First-principles data

Nd2AlO3N (I4mm), at 600 K
functional: DFT (r2SCAN)
median mean free path of heat-carrying phonons: 11 nm
median velocity of the phonons responsible for heat conduction: 3.6 km/s
median phonon scattering time for heat-carrying modes: 3.1 ps

t-O2Zr, palladium dopant on a zirconium site (PdZr), in the growth environment that most promotes this defect
functional: r²SCAN with HSE06 band edges
midgap formation energy: 2.21 eV

CoLa4Ru3Si4 (P-4m2, #115)
functional: DFT (r2SCAN)
number of 4d electrons per ruthenium atom in filled states: 7.4
Ru 4d-band center vs. EF (occupied states): -2.61 eV
number of 3p electrons per silicon atom in filled states: 2.8
Si 3p-band center vs. EF (occupied states): -3.04 eV

Li3PrSb2 (P-3m1, #164)
functional: DFT (r2SCAN)
average Bader charge of Li: 0.86 e
average Bader charge of Pr: 1.61 e
average Bader charge of Sb: -2.10 e